Simulation summary

MgKAs (P4/nmm, #129) (evaluated at temperature T = 600 K) was studied in r²SCAN+rVV10, where its 50% thermal conductivity accumulation frequency at 100 nm grain size equals 74 1/cm and its 90% thermal conductivity accumulation frequency at 100 nm grain size equals 229 1/cm. Within r2SCAN, HoTeO3Cl (Pnma, #62) (evaluated at temperature T = 600 K) is found to have a 50% thermal conductivity accumulation frequency at 100 nm grain size of 43 1/cm and a 90% thermal conductivity accumulation frequency at 100 nm grain size of 236 1/cm. AuGeP (C2, #5) (evaluated at temperature T = 300 K) was studied in r2SCAN, where its 50% thermal conductivity accumulation frequency at 100 nm grain size equals 63 1/cm and its 90% thermal conductivity accumulation frequency at 100 nm grain size equals 99 1/cm. ilmenite-type MgNaCl3 (evaluated at temperature T = 300 K) was studied in r2SCAN, where its 50% thermal conductivity accumulation frequency at 100 nm grain size equals 57 1/cm and its 90% thermal conductivity accumulation frequency at 100 nm grain size equals 158 1/cm. P2S3 (Pmn21, #31) (evaluated at temperature T = 300 K) was studied in r²SCAN+rVV10, where its 50% thermal conductivity accumulation frequency at 100 nm grain size equals 83 1/cm and its 90% thermal conductivity accumulation frequency at 100 nm grain size equals 212 1/cm. Ni2YSbO6 (R3, #146) (evaluated at temperature T = 600 K) was studied in r²SCAN+U, where its 50% thermal conductivity accumulation frequency at 100 nm grain size equals 77 1/cm and its 90% thermal conductivity accumulation frequency at 100 nm grain size equals 174 1/cm. Within r²SCAN+rVV10, Ba3GeS5 (Pnma, #62) (evaluated at temperature T = 300 K) is found to have a 50% thermal conductivity accumulation frequency at 100 nm grain size of 35 1/cm and a 90% thermal conductivity accumulation frequency at 100 nm grain size of 105 1/cm. InIrZrMg (F-43m, #216) (evaluated at temperature T = 600 K) was studied in r2SCAN, where its 50% thermal conductivity accumulation frequency at 100 nm grain size equals 65 1/cm and its 90% thermal conductivity accumulation frequency at 100 nm grain size equals 129 1/cm. Within r²SCAN+U, FeAl2O4 (I41/amd) (at 600 K) is found to have a 50% thermal conductivity accumulation frequency at 100 nm grain size of 117 1/cm and a 90% thermal conductivity accumulation frequency at 100 nm grain size of 428 1/cm. BaGe2P2 (P42mc) (at 300 K) was studied in r2SCAN, where its 50% thermal conductivity accumulation frequency at 100 nm grain size equals 42 1/cm and its 90% thermal conductivity accumulation frequency at 100 nm grain size equals 118 1/cm. SnZrSe4 (Imm2, #44) (evaluated at temperature T = 600 K) was studied in r²SCAN+rVV10, where its 50% thermal conductivity accumulation frequency at 100 nm grain size equals 43 1/cm and its 90% thermal conductivity accumulation frequency at 100 nm grain size equals 86 1/cm. x-Ca2SiO4 (evaluated at temperature T = 300 K) was studied in r2SCAN, where its 50% thermal conductivity accumulation frequency at 100 nm grain size equals 63 1/cm and its 90% thermal conductivity accumulation frequency at 100 nm grain size equals 288 1/cm. Within r²SCAN+rVV10, Ba2AuTe2F2 (P-4m2) (at 300 K) is found to have a 50% thermal conductivity accumulation frequency at 100 nm grain size of 32 1/cm and a 90% thermal conductivity accumulation frequency at 100 nm grain size of 88 1/cm.